amorphous Al3O3N, O vacancy by DFT-HSE06 (remark: this method missed its lab check in oxides; a learned potential made the glass; only 2 of 6 sites gave a value) → σ of the vertical level E − EV over sites, q = -1 → -2 0.00 eV
a-O63.64La18.18Si18.18, Cl replacing O by DFT-HSE06 (remark: this method missed its lab check; a learned potential made the glass; only 2 of 6 sites gave a value) → σ of the vertical level E − EV over sites, q = -1 → 0 0.13 eV